Calculated properties

| crystal | space group | case | expt. | functional | remark | result |
|---|---|---|---|---|---|---|
| Mg1 Mn5 O24 P6 Ti1 | P1 | - | - | r2SCAN+U | - | bulk modulus 99 GPa |
| KAsO3 | P212121 | - | - | HSE06 | - | computed band gap 5.40 eV |
| half-Heusler lithium zinc nitride | - | - | - | r2SCAN + SOC | The undoped crystal's own electrons and holes change the coefficient by 10 μV/K or more up to 10¹⁸ per cm³ at 900 K, and the second set's often at heavier doping and lower temperature too. Those values hang on the gap, and on giving electrons and holes the same relaxation time. r2SCAN usually makes a gap too narrow. HSE06 gives these bands a gap of 1.90 eV | undoped carriers of each sign (600 K) 1.4e+15 per cm³; undoped carriers of each sign (900 K) 8e+16 per cm³ |
| LuBiO2 | R-3m | - | - | r²SCAN | without LO-TO splitting | highest zone-center phonon frequency 565 cm-1 |
| Li4 Pb1 Tl3 | I4/mmm | - | - | r²SCAN | - | mean Bader charge (Li) 0.87 e; mean Bader charge (Tl) -0.81 e; mean Bader charge (Pb) -1.03 e |
| C3 Si3 Ti2 V4 | C2/c | - | - | r²SCAN | - | interband ε2 (0.5 eV) 73; interband ε2 (0.75 eV) 44; interband ε2 (1 eV) 34; interband ε2 (1.25 eV) 25; interband ε2 (1.5 eV) 18; interband ε2 (2 eV) 17 |
| zinc-blende GaN | F-43m | - | GaN (P63mc): thermal conductivity 2 W/(cm K) (single crystal, 1e+18 carriers per cm³, in the basal plane, 298 K, n-type, laser flash), thermal conductivity 200 W/(m K) (along c) | HSE06 | - | lattice thermal conductivity along a at 300 K by the Boltzmann equation in HSE06 226.27 W/(m K); lattice thermal conductivity along b at 300 K by the Boltzmann equation in HSE06 226.27 W/(m K); lattice thermal conductivity along c at 300 K by the Boltzmann equation in HSE06 226.27 W/(m K); free path beyond which half of the heat is carried at 300 K by the Boltzmann equation in HSE06 285.3 nm; mean lattice thermal conductivity with one isotope of each element at 300 K by the Boltzmann equation in HSE06 325.67 W/(m K); share of the heat-carrying phonons' scattering that is by four-phonon collisions at 300 K by the Boltzmann equation in HSE06 5.6 % |
| V3Zn6Al2Ga | C2/m | - | - | r²SCAN | - | mean distance from Ga to its 12 nearest neighbours 2.689 Å; mean distance from Al to its 12 nearest neighbours 2.686 Å |
| rucklidgeite (PbBi2Te4) | R-3m | at 300 K | - | r2SCAN+rVV10 | - | frequency below which heat is carried in 100 nm grains (50%) 32 cm-1; frequency below which heat is carried in 100 nm grains (90%) 90 cm-1 |
| Ca1 O6 Pd1 Se1 | P312 | holes | - | r2SCAN + SOC | - | Seebeck coefficient at 300 K (doping 1e+18 per cm³) 705 μV/K; Seebeck coefficient at 300 K (doping 1e+19 per cm³) 507 μV/K; Seebeck coefficient at 300 K (doping 1e+20 per cm³) 313 μV/K; Seebeck coefficient at 300 K (doping 1e+21 per cm³) 148 μV/K |
| C12H22BN | P21 | - | - | r2SCAN+rVV10 | - | elastic constant (C11) 21.3 GPa; elastic constant (C12) 8.6 GPa; elastic constant (C13) 8.0 GPa; elastic constant (C22) 17.7 GPa; elastic constant (C23) 4.8 GPa; elastic constant (C33) 23.3 GPa |
| MoIr3 | P63/mmc | Ir migration by the vacancy mechanism, path: the easiest | - | r2SCAN on a learned potential's paths | - | migration barrier 3.13 eV |
| K-dawsonite (potassium aluminum carbonate hydroxide) | - | - | - | r2SCAN + SOC | - | valence spin splitting 0.00 meV; valence spin splitting coefficient α 0.00 eV Å; conduction spin splitting 0.00 meV; conduction spin splitting coefficient α 0.00 eV Å |
| Mg2C | Fm-3m | - | - | HSE06 | - | computed band gap 1.40 eV |
| molybdenum(VI) oxide | Pnma | holes | - | r2SCAN + SOC | - | Seebeck coefficient at 900 K (doping 1e+18 per cm³) 862 μV/K; Seebeck coefficient at 900 K (doping 1e+19 per cm³) 664 μV/K; Seebeck coefficient at 900 K (doping 1e+20 per cm³) 465 μV/K; Seebeck coefficient at 900 K (doping 1e+21 per cm³) 268 μV/K |
| hexagonal lanthanum(III) bromide | - | - | - | r2SCAN+rVV10 | - | field gradient Vzz (La) -3.27 ×10²¹ V/m²; field gradient's asymmetry (La) 0.00; quadrupole coupling size (La) 16.3 MHz; highest NQR line (La) 3.49 MHz; field gradient Vzz (Br) -8.53 ×10²¹ V/m²; field gradient's asymmetry (Br) 0.55 |